compound; symmetry; theory; result
monoclinic Ag₂CuPdF₆; P2₁/c; r2SCAN+U; "electrons per atom (filled shells, F 2p) 5.7; band centre from the valence band top (filled shells, F 2p) -4.13 eV"
monoclinic Cs₂AgP₂O₇; Cc; DFT-r2SCAN; "electrons per atom (filled shells, Cs 5p) 6.0; band centre from the valence band top (filled shells, Cs 5p) -6.84 eV; electrons per atom (filled shells, Ag 4d) 9.4; band centre from the valence band top (filled shells, Ag 4d) -3.04 eV; electrons per atom (filled shells, P 3p) 1.1; band centre from the valence band top (filled shells, P 3p) -5.60 eV"
CsVH2Cl8; C2/m; r2SCAN+rVV10; "electrons per atom (filled shells, Cs 5p) 6.0; band centre from the valence band top (filled shells, Cs 5p) -6.30 eV; electrons per atom (filled shells, V 3d) 3.4; band centre from the valence band top (filled shells, V 3d) -3.16 eV; electrons per atom (filled shells, H 1s) 0.4; band centre from the valence band top (filled shells, H 1s) -5.40 eV"
K2BaCeF8; I-4m2; DFT-r2SCAN; "electrons per atom (filled shells, Ce 4f) 0.8; band centre from the valence band top (filled shells, Ce 4f) -0.96 eV; electrons per atom (filled shells, F 2p) 5.6; band centre from the valence band top (filled shells, F 2p) -0.99 eV"
Sr2CaCu; Cmcm; DFT-r2SCAN; "electrons per atom (filled shells, Cu 3d) 9.9; band centre from the Fermi level (filled shells, Cu 3d) -2.84 eV"
tetragonal YAlGe; I4/mmm; DFT-r2SCAN; "electrons per atom (filled shells, Ge 4p) 3.0; band centre from the Fermi level (filled shells, Ge 4p) -3.01 eV"
rhombohedral TlLuS₂; R-3m; DFT-r2SCAN; "electrons per atom (filled shells, S 3p) 4.7; band centre from the valence band top (filled shells, S 3p) -2.70 eV"
C4H4BaO6; P212121; r2SCAN+rVV10; "electrons per atom (filled shells, Ba 5p) 6.0; band centre from the valence band top (filled shells, Ba 5p) -10.13 eV; electrons per atom (filled shells, H 1s) 0.5; band centre from the valence band top (filled shells, H 1s) -5.76 eV; electrons per atom (filled shells, C 2p) 2.2; band centre from the valence band top (filled shells, C 2p) -5.52 eV"
NiC4O4·6H2O; P21/c; r2SCAN+U+rVV10; "electrons per atom (filled shells, Ni 3d) 8.2; band centre from the valence band top (filled shells, Ni 3d) -2.03 eV; electrons per atom (filled shells, H 1s) 0.4; band centre from the valence band top (filled shells, H 1s) -7.17 eV; electrons per atom (filled shells, C 2p) 2.3; band centre from the valence band top (filled shells, C 2p) -4.84 eV"
monoclinic C₁₁H₁₇NO₂; P2₁; r2SCAN+rVV10; "electrons per atom (filled shells, C 2p) 2.9; band centre from the valence band top (filled shells, C 2p) -4.38 eV; electrons per atom (filled shells, H 1s) 0.7; band centre from the valence band top (filled shells, H 1s) -5.24 eV; electrons per atom (filled shells, O 2p) 4.8; band centre from the valence band top (filled shells, O 2p) -3.65 eV"
tetragonal YInBi₂; P4/mmm; r2SCAN+rVV10; "electrons per atom (filled shells, Y 4d) 2.1; band centre from the Fermi level (filled shells, Y 4d) -2.63 eV; electrons per atom (filled shells, In 5s) 1.4; band centre from the Fermi level (filled shells, In 5s) -5.09 eV; electrons per atom (filled shells, In 5p) 1.9; electrons per atom (filled shells, Bi 6s) 1.7"
CsPO2S; P-1; r2SCAN+rVV10; "electrons per atom (filled shells, S 3p) 4.7; band centre from the valence band top (filled shells, S 3p) -1.06 eV"